Calculated properties

revPBE run on calcite-type MgCO3 finished: high-frequency dielectric constant = 2.72
hybrid DFT (HSE06) run on GdK3F6 (P21/c) finished: high-frequency dielectric constant = 1.92, index of refraction (n) = 1.38, refractive index anisotropy (Δn) = 0.008, sub-bandgap reflectance = 0.026, electronic contribution to the polarizability = 10.5 Å³ per formula unit
hybrid DFT (HSE06) run on BaAg2GeSeS3 (P1) finished: high-frequency dielectric constant = 5.88, index of refraction (n) = 2.42, refractive index anisotropy (Δn) = 0.188, sub-bandgap reflectance = 0.173, electronic contribution to the polarizability = 28.4 Å³ per formula unit
hybrid DFT (HSE06) run on MgRbPO4 (Pnma) finished: high-frequency dielectric constant = 2.20, index of refraction (n) = 1.48, refractive index anisotropy (Δn) = 0.004, sub-bandgap reflectance = 0.038, electronic contribution to the polarizability = 7.86 Å³ per formula unit
DFT (r2SCAN) run on TeO3 (Pnna) finished: high-frequency dielectric constant = 3.79, ionic dielectric constant ε_ion = 4.85, index of refraction (n) = 1.95, refractive index anisotropy (Δn) = 0.155, sub-bandgap reflectance = 0.103, electronic contribution to the polarizability = 5.96 Å³ per formula unit
hybrid DFT (HSE06) run on CuRb4Si2O7 (P-1) finished: high-frequency dielectric constant = 2.48, index of refraction (n) = 1.57, refractive index anisotropy (Δn) = 0.105, sub-bandgap reflectance = 0.050, electronic contribution to the polarizability = 20.4 Å³ per formula unit
hybrid DFT (HSE06) run on hexagonal BiK3 (P63/mmc) finished: high-frequency dielectric constant = 7.30, index of refraction (n) = 2.70, refractive index anisotropy (Δn) = 0.148, sub-bandgap reflectance = 0.211, electronic contribution to the polarizability = 28.5 Å³ per formula unit
DFT (r2SCAN) run on Al7BN8 (Cm) finished: high-frequency dielectric constant = 4.34, ionic dielectric constant ε_ion = 4.97, index of refraction (n) = 2.08, refractive index anisotropy (Δn) = 0.037, sub-bandgap reflectance = 0.124, electronic contribution to the polarizability = 19.7 Å³ per formula unit
DFT (r2SCAN) run on Ga4MgO7 (C2/c) finished: high-frequency dielectric constant = 3.22, ionic dielectric constant ε_ion = 10.3, index of refraction (n) = 1.79, refractive index anisotropy (Δn) = 0.048, sub-bandgap reflectance = 0.081, electronic contribution to the polarizability = 14.9 Å³ per formula unit
DFT (r2SCAN) run on Al2GeSe (I-42d) finished: high-frequency dielectric constant = 9.23, ionic dielectric constant ε_ion = 2.95, index of refraction (n) = 3.04, refractive index anisotropy (Δn) = 0.057, sub-bandgap reflectance = 0.255, electronic contribution to the polarizability = 16.6 Å³ per formula unit
hybrid DFT (HSE06) run on GaNi2Ti2Sb (I-42d) finished: high-frequency dielectric constant = 20.6, index of refraction (n) = 4.54, refractive index anisotropy (Δn) = 0.008, sub-bandgap reflectance = 0.408, electronic contribution to the polarizability = 20.0 Å³ per formula unit
r2SCAN and r2SCAN+rVV10 run on Ba8Bi4H2O (I4/mmm) (remark: has imaginary modes) finished: high-frequency dielectric constant = 8.91, index of refraction (n) = 2.98, refractive index anisotropy (Δn) = 0.110, sub-bandgap reflectance = 0.248, electronic contribution to the polarizability = 90.3 Å³ per formula unit, largest ωLO among the polar modes = 870 cm^-1
hybrid DFT (HSE06) run on YKP4O12 (P21) finished: high-frequency dielectric constant = 2.52, index of refraction (n) = 1.59, refractive index anisotropy (Δn) = 0.019, sub-bandgap reflectance = 0.052, electronic contribution to the polarizability = 19.0 Å³ per formula unit
hybrid DFT (HSE06) run on Sr2BaS3 (P-3m1) finished: high-frequency dielectric constant = 4.26, index of refraction (n) = 2.06, refractive index anisotropy (Δn) = 0.004, sub-bandgap reflectance = 0.121, electronic contribution to the polarizability = 21.6 Å³ per formula unit
hybrid DFT (HSE06) run on LaKGeSe4 (P21) finished: high-frequency dielectric constant = 5.14, index of refraction (n) = 2.27, refractive index anisotropy (Δn) = 0.296, sub-bandgap reflectance = 0.150, electronic contribution to the polarizability = 28.5 Å³ per formula unit
hybrid DFT (HSE06) run on CuGeTeO6 (C2/c) finished: high-frequency dielectric constant = 3.92, index of refraction (n) = 1.98, refractive index anisotropy (Δn) = 0.135, sub-bandgap reflectance = 0.108, electronic contribution to the polarizability = 11.5 Å³ per formula unit